| crystal | symmetry | method | result |
|---|---|---|---|
| V$_2$Rh | #12 | r²SCAN | main component V$_{zz}$ of the EFG tensor at Rh 6.62 ×10²¹ V/m²; asymmetry parameter of the electric field gradient at Rh 0.07 |
| AgAuTe$_2$S$_2$ | #13 | r²SCAN+rVV10 | main component V$_{zz}$ of the EFG tensor at Ag -6.30 ×10²¹ V/m²; asymmetry parameter of the electric field gradient at Ag 0.00; main component V$_{zz}$ of the EFG tensor at Te -62.9 ×10²¹ V/m²; asymmetry parameter of the electric field gradient at Te 0.97; main component V$_{zz}$ of the EFG tensor at S 13.9 ×10²¹ V/m²; asymmetry parameter of the electric field gradient at S 1 |
| Ba$_8$RhAu$_2$Sn | #10 | r²SCAN | main component V$_{zz}$ of the EFG tensor at Rh -2.56 ×10²¹ V/m²; main component V$_{zz}$ of the EFG tensor at Sn 14.2 ×10²¹ V/m²; asymmetry parameter of the electric field gradient at Sn 0.72 |
| Mg$_{14}$BiSb | #187 | r²SCAN | main component V$_{zz}$ of the EFG tensor at Bi 16.0 ×10²¹ V/m²; asymmetry parameter of the electric field gradient at Bi 0.00; absolute value of the nuclear quadrupole coupling constant of bismuth 163 MHz; max. NQR freq. (Bi) 27.2 MHz; main component V$_{zz}$ of the EFG tensor at Sb 5.59 ×10²¹ V/m²; asymmetry parameter of the electric field gradient at Sb 0.00 |
| Tl2TiI4Cl2 | C2/m | r²SCAN+rVV10 | main component V$_{zz}$ of the EFG tensor at I 24.8 ×10²¹ V/m²; asymmetry parameter of the electric field gradient at I 0.33; absolute value of the nuclear quadrupole coupling constant of iodine 413 MHz; max. NQR freq. (I) 121 MHz; main component V$_{zz}$ of the EFG tensor at Cl 4.99 ×10²¹ V/m²; asymmetry parameter of the electric field gradient at Cl 0.22 |
| La2RhIr3 | R-3m | r²SCAN | main component V$_{zz}$ of the EFG tensor at La -1.71 ×10²¹ V/m²; asymmetry parameter of the electric field gradient at La 0.00; absolute value of the nuclear quadrupole coupling constant of lanthanum 8.54 MHz; max. NQR freq. (La) 1.83 MHz; main component V$_{zz}$ of the EFG tensor at Rh -9.76 ×10²¹ V/m²; asymmetry parameter of the electric field gradient at Rh 0.00 |
| Cs$_5$U$_2$S$_4$ICl$_8$ | #71 | r²SCAN+rVV10 | main component V$_{zz}$ of the EFG tensor at S 23.3 ×10²¹ V/m²; asymmetry parameter of the electric field gradient at S 0.05; absolute value of the nuclear quadrupole coupling constant of sulfur 39.0 MHz; max. NQR freq. (S) 19.5 MHz; main component V$_{zz}$ of the EFG tensor at I -0.68 ×10²¹ V/m²; asymmetry parameter of the electric field gradient at I 0.43 |
| Fe$_2$Ti$_3$Sn(PO$_4$)$_6$ | #1 | r²SCAN+U | main component V$_{zz}$ of the EFG tensor at Sn 1.71 ×10²¹ V/m²; asymmetry parameter of the electric field gradient at Sn 0.54 |
| Dy$_2$Co(SO$_4$)$_2$(TeO$_3$)$_2$ | #2 | r²SCAN+U | main component V$_{zz}$ of the EFG tensor at S 1.81 ×10²¹ V/m²; asymmetry parameter of the electric field gradient at S 0.65; absolute value of the nuclear quadrupole coupling constant of sulfur 3.05 MHz; max. NQR freq. (S) 1.63 MHz |
| HfTi$_2$Ni$_3$PdAs$_4$ | #6 | r²SCAN | main component V$_{zz}$ of the EFG tensor at Hf -11.4 ×10²¹ V/m²; asymmetry parameter of the electric field gradient at Hf 0.97; absolute value of the nuclear quadrupole coupling constant of hafnium 925 MHz; max. NQR freq. (Hf) 178 MHz |
| La$_3$Mg$_3$PtAu$_2$ | #189 | r²SCAN | main component V$_{zz}$ of the EFG tensor at La -2.01 ×10²¹ V/m²; asymmetry parameter of the electric field gradient at La 0.91; absolute value of the nuclear quadrupole coupling constant of lanthanum 10.0 MHz; max. NQR freq. (La) 1.96 MHz; main component V$_{zz}$ of the EFG tensor at Mg 0.81 ×10²¹ V/m²; asymmetry parameter of the electric field gradient at Mg 0.35 |
| NiPdPt$_2$ | #123 | r²SCAN | main component V$_{zz}$ of the EFG tensor at Ni 1.91 ×10²¹ V/m²; asymmetry parameter of the electric field gradient at Ni 0.00; absolute value of the nuclear quadrupole coupling constant of nickel 7.46 MHz; max. NQR freq. (Ni) 3.73 MHz; asymmetry parameter of the electric field gradient at Pd 0.00 |
| Sc$_8$P$_3$NSe$_3$ | #166 | r²SCAN | main component V$_{zz}$ of the EFG tensor at Se 3.19 ×10²¹ V/m²; asymmetry parameter of the electric field gradient at Se 0.20 |
| C$_{24}$H$_{24}$N$_2$O$_2$ | #2 | r²SCAN+rVV10 | main component V$_{zz}$ of the EFG tensor at O -18.7 ×10²¹ V/m²; asymmetry parameter of the electric field gradient at O 0.45; absolute value of the nuclear quadrupole coupling constant of oxygen 11.6 MHz; max. NQR freq. (O) 3.35 MHz; main component V$_{zz}$ of the EFG tensor at N -8.18 ×10²¹ V/m²; asymmetry parameter of the electric field gradient at N 0.03 |
| Na$_2$NpSnO$_6$ | #14 | r²SCAN+U | main component V$_{zz}$ of the EFG tensor at Na -0.68 ×10²¹ V/m²; asymmetry parameter of the electric field gradient at Na 0.28; absolute value of the nuclear quadrupole coupling constant of sodium 1.71 MHz; max. NQR freq. (Na) 0.864 MHz; main component V$_{zz}$ of the EFG tensor at Sn 1.23 ×10²¹ V/m²; asymmetry parameter of the electric field gradient at Sn 0.92 |
| LaGdOs$_2$P$_2$O$_2$ | #99 | r²SCAN | main component V$_{zz}$ of the EFG tensor at Gd 11.4 ×10²¹ V/m²; asymmetry parameter of the electric field gradient at Gd 0.00 |
| Ni$_5$ZnTe | #123 | r²SCAN | main component V$_{zz}$ of the EFG tensor at Zn -0.95 ×10²¹ V/m²; asymmetry parameter of the electric field gradient at Zn 0.00; absolute value of the nuclear quadrupole coupling constant of zinc 2.80 MHz; max. NQR freq. (Zn) 0.841 MHz; main component V$_{zz}$ of the EFG tensor at Te 2.22 ×10²¹ V/m²; asymmetry parameter of the electric field gradient at Te 0.00 |
| GdSBr | P21/c | r²SCAN+rVV10 | main component V$_{zz}$ of the EFG tensor at Gd 9.29 ×10²¹ V/m²; asymmetry parameter of the electric field gradient at Gd 0.78; absolute value of the nuclear quadrupole coupling constant of gadolinium 285 MHz; max. NQR freq. (Gd) 157 MHz; main component V$_{zz}$ of the EFG tensor at S -1.26 ×10²¹ V/m²; asymmetry parameter of the electric field gradient at S 0.89 |
| NaCaBiO$_3$ | #15 | r²SCAN | main component V$_{zz}$ of the EFG tensor at Na 0.60 ×10²¹ V/m²; asymmetry parameter of the electric field gradient at Na 0.02; absolute value of the nuclear quadrupole coupling constant of sodium 1.52 MHz; max. NQR freq. (Na) 0.760 MHz; main component V$_{zz}$ of the EFG tensor at Ca 1.98 ×10²¹ V/m²; asymmetry parameter of the electric field gradient at Ca 0.36 |
| LaAg$_2$Ga$_2$ | #139 | r²SCAN | main component V$_{zz}$ of the EFG tensor at Ga 1.70 ×10²¹ V/m²; asymmetry parameter of the electric field gradient at Ga 0.00; absolute value of the nuclear quadrupole coupling constant of gallium 7.04 MHz; max. NQR freq. (Ga) 3.52 MHz |
| AgAu6Sn | P-6m2 | r²SCAN | main component V$_{zz}$ of the EFG tensor at Sn 4.72 ×10²¹ V/m²; asymmetry parameter of the electric field gradient at Sn 0.00 |
| Ba$_3$S$_2$ | #166 | r²SCAN+rVV10 | main component V$_{zz}$ of the EFG tensor at S 0.26 ×10²¹ V/m²; asymmetry parameter of the electric field gradient at S 0.00; absolute value of the nuclear quadrupole coupling constant of sulfur 0.435 MHz; max. NQR freq. (S) 0.218 MHz |
| LiCr(PO$_4$)(OH) | #2 | r²SCAN+U | main component V$_{zz}$ of the EFG tensor at Li 0.125 ×10²¹ V/m²; asymmetry parameter of the electric field gradient at Li 0.70; absolute value of the nuclear quadrupole coupling constant of lithium 0.121 MHz; max. NQR freq. (Li) 0.065 MHz; main component V$_{zz}$ of the EFG tensor at H 3.56 ×10²¹ V/m²; asymmetry parameter of the electric field gradient at H 0.08 |
| Ca2RhZn6 | P-3m1 | r²SCAN | main component V$_{zz}$ of the EFG tensor at Ca 1.18 ×10²¹ V/m²; asymmetry parameter of the electric field gradient at Ca 0.00; absolute value of the nuclear quadrupole coupling constant of calcium 1.17 MHz; max. NQR freq. (Ca) 0.250 MHz; main component V$_{zz}$ of the EFG tensor at Rh 0.69 ×10²¹ V/m²; asymmetry parameter of the electric field gradient at Rh 0.00 |